B2 LaMg in Pm-3m (spin-orbit: if heavy) was studied in r2SCAN with the coupling to phonons, where its Sommerfeld coefficient γ in r2SCAN, with any correction for spin-orbit coupling equals 8.69 mJ/(mol K²). In the lab, it shows a Sommerfeld coefficient of 6.8 mJ/(mol K²) (specific heat). Within r2SCAN+rVV10, Tb₂Cs₃Br₉ in R3̄c is found to have a vibrational entropy (50 K) of 185 J/(mol K), a vibrational entropy (100 K) of 368 J/(mol K), a vibrational entropy (200 K) of 591 J/(mol K), a vibrational entropy (298 K) of 725 J/(mol K), a vibrational entropy (600 K) of 967 J/(mol K) and a vibrational entropy (1000 K) of 1145 J/(mol K). Within r2SCAN+U+rVV10, Ni₂LiBr₆ in C2/m is found to have an energy above hull of 81 meV/atom, a states at Fermi level of 0.60 per eV per atom, an unenhanced Sommerfeld coefficient of 12.60 mJ/(mol K²) and a density of 4.77 g/cm³. Ca2Pd3As2 in C2/m was studied in r2SCAN, where its energy above hull equals 81 meV/atom, its cohesive energy equals 4.04 eV/atom, its states at Fermi level equals 0.44 per eV per atom, its unenhanced Sommerfeld coefficient equals 7.21 mJ/(mol K²) and its density equals 6.79 g/cm³. HgMg₂Se₃ in Cc was studied in r2SCAN+rVV10, where its vibrational entropy (50 K) equals 44.4 J/(mol K), its vibrational entropy (100 K) equals 96.0 J/(mol K), its vibrational entropy (200 K) equals 175.8 J/(mol K), its vibrational entropy (298 K) equals 229.8 J/(mol K), its vibrational entropy (600 K) equals 330.6 J/(mol K) and its vibrational entropy (1000 K) equals 406.2 J/(mol K). Within PBEsol+DMFT, V₂CuSe₄ in C2/m is found to have an electronic heat capacity coefficient γ of 27.510 mJ/(mol K²). Within r2SCAN, Ru₂TiSr₆O₁₂ in C2/m is found to have an isochoric heat capacity (50 K) of 80 J/(mol K), an isochoric heat capacity (100 K) of 210 J/(mol K), an isochoric heat capacity (200 K) of 363 J/(mol K), an isochoric heat capacity (298 K) of 433 J/(mol K), an isochoric heat capacity (600 K) of 496 J/(mol K) and an isochoric heat capacity (1000 K) of 512 J/(mol K). AuGa2 with Cu on 2 of 7 Au sites and Bi on 6 of 14 Ga sites was studied in r2SCAN (remark: it fails the test of stability), where its volume change on forming from the elements equals -0.90 %, its heat of formation equals -0.0328 eV/atom and its energy above competing phases equals 0.1114 eV/atom. Within r2SCAN, Pt5Cu6Zn in Immm is found to have an energy above hull of 31 meV/atom, a cohesive energy of 4.66 eV/atom, a states at Fermi level of 0.36 per eV per atom, an unenhanced Sommerfeld coefficient of 10.2 mJ/(mol K²), a density of 14.78 g/cm³ and a formation energy with spin-orbit coupling of -0.206 eV/atom. Within r2SCAN+rVV10, Sr₄SiP₄ in P4₂/nmc is found to have a vibrational entropy (50 K) of 28.8 J/(mol K), a vibrational entropy (100 K) of 96.3 J/(mol K), a vibrational entropy (200 K) of 209.7 J/(mol K), a vibrational entropy (298 K) of 288.9 J/(mol K), a vibrational entropy (600 K) of 439.2 J/(mol K) and a vibrational entropy (1000 K) of 552.6 J/(mol K). Within r2SCAN+rVV10, IrLa₄Te₃ in P2/c is found to have an energy above hull of 6 meV/atom, a cohesive energy of 5.59 eV/atom, a states at Fermi level of 0.55 per eV per atom, an unenhanced Sommerfeld coefficient of 10.48 mJ/(mol K²), a density of 7.14 g/cm³ and a formation energy with spin-orbit coupling of -1.579 eV/atom. Within PBEsol+DMFT, Ni₂CaSi in P6₃/mmc is found to have an electronic heat capacity coefficient γ of 5.988 mJ/(mol K²). Within r2SCAN+U, Ba₂CoB₂O₆ in C2/m is found to have a vibrational entropy (50 K) of 21 J/(mol K), a vibrational entropy (100 K) of 68 J/(mol K), a vibrational entropy (200 K) of 158 J/(mol K), a vibrational entropy (298 K) of 229 J/(mol K), a vibrational entropy (600 K) of 381 J/(mol K) and a vibrational entropy (1000 K) of 509 J/(mol K). Hf3Zr3CoAs2 in P-62m was studied in r2SCAN, where its energy above hull equals 0.0 meV/atom, its cohesive energy equals 5.97 eV/atom, its states at Fermi level equals 0.67 per eV per atom, its unenhanced Sommerfeld coefficient equals 14.22 mJ/(mol K²), its density equals 9.88 g/cm³ and its formation energy with spin-orbit coupling equals -0.790 eV/atom. AgCuSrSi₂ in I4̄m2 was studied in r2SCAN, where its energy above hull equals 49 meV/atom, its cohesive energy equals 3.89 eV/atom, its states at Fermi level equals 0.31 per eV per atom, its unenhanced Sommerfeld coefficient equals 3.60 mJ/(mol K²) and its density equals 5.58 g/cm³. Within PBEsol+DMFT, CrMo₂WN₄ in P6̄m2 is found to have an electronic heat capacity coefficient γ of 13.152 mJ/(mol K²).